DFT results

r2SCAN gives tetragonal K5Nb(CN)8 (space group I-4) a calculated density of 2.14 g/cm3. r²SCAN+rVV10 gives monoclinic HfTaSe4 (space group C2/m) a calculated density of 7.96 g/cm3, an E_compound − E_competing phases of 44 meV atom⁻¹, an atomisation energy per atom of 5.50 eV/atom and a total DOS at the Fermi energy of 0.34 per eV per atom. r2SCAN gives CaFe3Co2 (space group P6/mmm) a calculated density of 6.10 g/cm3, an E_compound − E_competing phases of 241 meV atom⁻¹, an atomisation energy per atom of 4.17 eV/atom and a total DOS at the Fermi energy of 0.50 per eV per atom. r2SCAN predicts that orthorhombic LaLuO3 (space group Pnma) has a calculated density of 8.16 g/cm3, an E_compound − E_competing phases of -10 meV atom⁻¹ and an atomisation energy per atom of 7.11 eV/atom. r2SCAN predicts that MgHg4Te5 (space group I-4m2) has a calculated density of 6.92 g/cm3, an E_compound − E_competing phases of 6 meV atom⁻¹ and an atomisation energy per atom of 1.86 eV/atom. r²SCAN+U predicts that NiAl2O5 (space group C2/m) has a calculated density of 4.07 g/cm3 and an E_compound − E_competing phases of 103 meV atom⁻¹. r2SCAN predicts that orthorhombic Ba2VAs3 (space group Pnma) has a calculated density of 5.01 g/cm3, an E_compound − E_competing phases of 41 meV atom⁻¹ and an atomisation energy per atom of 3.94 eV/atom. r²SCAN+rVV10 gives monoclinic Hg3(BH4)2Te2 (space group C2) a calculated density of 6.27 g/cm3, an E_compound − E_competing phases of 88 meV atom⁻¹ and an atomisation energy per atom of 2.55 eV/atom.